[rVV10] GaAlSeS, nanosheet, 2L, parallel orientation, Se eclipsing Se: interlayer binding energy Eb of the two sheets = 0.288 J/m²
[PET-OMAD-S+D3(BJ) (machine-learned potential)] In2SeS, sheet, two layers, parallel, S over In: interlayer binding energy Eb of the two sheets = 0.467 J/m²
[rev-vdW-DF2] HfSSe, nanosheet, double layer, interlayer rotation 180°, Se at the Hf top site: interlayer binding energy Eb of the two sheets = 0.272 J/m²
[rVV10] PbZnSeTe, sheet, two layers, parallel, Se over Zn: interlayer binding energy Eb of the two sheets = 0.320 J/m²